PBE0 run on RbAuBr3 (C2/m, #12) finished: cell volume V = 742.0 Å³, number of atoms in the cell = 20
DFT (PBEsol) run on Cs2TiCl3Br3 (R3m) finished: cell volume V (hexagonal axes, 27 atoms) = 853.3 Å³